r2SCAN predicts that N and O on each other's sites in beta-TaON [P21/c] (charge: 0) has a total energy change on exchanging the positions of two nearby atoms of 0.71 eV. r²SCAN with spin–orbit coupling gives electrons in Sr₃LaTa₃O₁₂ [R3m] a peak thermoelectric power factor per relaxation time at 300 K of 10 ×10¹⁰ W/(m K² s), a peak thermoelectric power factor per relaxation time at 600 K of 27 ×10¹⁰ W/(m K² s) and a peak thermoelectric power factor per relaxation time at 900 K of 39 ×10¹⁰ W/(m K² s). HSE06 gives InGeS₃ (100) [C2/m] (top layer S, then S and InGe, from the bulk band edges) a conduction band minimum below the vacuum level of 4.7 eV. r²SCAN+rVV10 gives hexagonal boron nitride (uniaxial strain ε = +1% along [11̄00]) a strain energy of 2.300 meV per atom and an axial stress under uniaxial loading (tensile positive) of 8.666 GPa. HISS gives SrNi₂In₂ (001) [C2/m] (film thickness 9.6 Å) (remark: doubtful) a N(E) within ~0.2 eV of E_F of 0.584 states/eV per atom. r2SCAN gives La₃IrGa [P1̄] a main component V_zz of the EFG tensor at Ga of -3.32 ×10²¹ V/m², an EFG asymmetry (Ga) of 0.22, an unsigned quadrupole coupling constant (QCC) of Ga of 13.7 MHz and a frequency of the uppermost Ga NQR line of 6.92 MHz. r²SCAN+rVV10 gives C₉H₁₃Cl₂N₃O₄PtS [P1̄] an average Bader volume per N atom of 10.5 Å^3, an average Bader volume per H atom of 5.3 Å^3, an average Bader volume per Pt atom of 21.7 Å^3, an average Bader volume per C atom of 10.1 Å^3, an average Bader volume per O atom of 16.3 Å^3 and an average Bader volume per S atom of 10.1 Å^3. r²SCAN+U predicts that nickel metasilicate [C2/c] has an incompressibility of 125 GPa. r²SCAN+U predicts that Cs₂LiCeBr₆ elpasolite has a calculated bandgap of 2.1 eV. r2SCAN gives LaPtAl [P-62m] an absorptive part of the interband relative permittivity at 0.5 eV of 67, an absorptive part of the interband relative permittivity at 0.75 eV of 42, an absorptive part of the interband relative permittivity at 1 eV of 31, an absorptive part of the interband relative permittivity at 1.25 eV of 25, an absorptive part of the interband relative permittivity at 1.5 eV of 24 and an absorptive part of the interband relative permittivity at 2 eV of 16. r2SCAN predicts that NaInSnF₆ [P4₂nm] has an average Bader charge of Na of 0.91 e, an average Bader charge of In of 2.19 e, an average Bader charge of Sn of 1.69 e and an average Bader charge of F of -0.80 e. r²SCAN+rVV10 with HSE06 band edges gives the Cu (111)–1L WSe₂ interface (remark: this method failed a lab check: a barrier's change between two contacts, against spectra) an electron barrier height of 0.633 eV and a hole barrier height of 1.12 eV. r2SCAN predicts that Ti₂TaAlC₂ [P3m1] has a calculated bandgap of 0.0 eV. r2SCAN gives Mg₂ZnN₂ [C2/m] (at T = 600 K) an ω at 50% κ_ph accumulation of 67 cm-1 and an ω at 90% κ_ph accumulation of 352 cm-1. PBEsol with spin–orbit coupling predicts that W2CoB2 [Immm] has a SC transition temperature (mu star = 0.10) of 0.22 K and a SC transition temperature (mu star = 0.16) of 0.00 K. PBEsol predicts that CaMg₇SeSTe₆ [Pm] has an ε(0) of 8.